Computed values

Compound  Space group  Functional  Conventional cell volume [Å³]  Number of atoms in the cell
In3GaAsPSb2  Cm  BEEF-vdW  497.3  16